With r2SCAN, we obtain for a pair made of H at an interstitial site and Sn on a lattice site in diamond cubic Si an E_bind (Sn_Si⁰ + Hᵢ⁺ → (Sn_Si–Hᵢ)⁺, > 0 is attractive) of 0.00 eV and an E_bind (Sn_Si⁰ + Hᵢ⁻ → (Sn_Si–Hᵢ)⁻, > 0 is attractive) of 0.23 eV. With r2SCAN, we obtain for Ni1 Te2 (Pa3̄) (on the lattice of PdTe2) a Hill shear modulus of 16.50 GPa, a Young's modulus (Voigt–Reuss–Hill average) of 42.86 GPa, an elastic tensor component C11 of 47.93 GPa, an elastic tensor component C12 of 29.36 GPa, an elastic tensor component C44 of 24.23 GPa and a VRH Poisson's ratio of 0.299. With r²SCAN+rVV10 shifted to the HSE06 gap, we obtain for C₁₈H₁₉N (C2) a RI (long-wavelength limit) of 1.78, an optical dielectric constant of 3.16, a real part of the complex refractive index at 589 nm of 1.83, a double refraction at long wavelengths of 0.327, a birefringence Δn at 589 nm of 0.398 and an Abbe number of 18. Calculations on In2 Mn1 O8 Te1 (Cmmm) with r²SCAN+U yield a m*_h,a of 1.9 m0, a m*_h,∥c of 3.9 m0 and a hole effective mass along b of 5.4 m0. Calculations on TiCr (P21/m) with r2SCAN yield an average net Bader charge per Ti atom of 0.88 e and an average net Bader charge per Cr atom of -0.88 e. Calculations on Ce1 I6 Na1 Tl2 (R3) with r²SCAN+U shifted to the HSE06 gap yield a n(E ⊥ c) at 589 nm of 1.96 and a refractive index for 589 nm light polarised parallel to the c-axis of 1.94. Calculations on CaMg15 (P-6m2) with r2SCAN yield a calculated VBM–CBM gap of 0.00 eV. Calculations on TeSeO4 (Ima2) (-1.5% biaxial strain in the (100) plane) with HSE06 yield a calculated direct gap E_g,dir of 4.185 eV. Calculations on C₁₃H₁₆F₃NO (P1̄) with r²SCAN+rVV10 yield an E_above_hull of 184 meV per atom, an E_coh of 4.72 eV atom⁻¹ and a density ρ of 1.38 g/cm³. Calculations on N1 Se1 Ti3 (Cmcm) with HSE06 yield a calculated VBM–CBM gap of 0.00 eV. With r2SCAN, we obtain for Al3 Fe1 In2 Y3 (P6̄2m) a mean atomic volume of 21.8 Å3/atom. With HSE06, we obtain for Hg2 Se4 Sn1 (I4̄) a calculated VBM–CBM gap of 1.01 eV.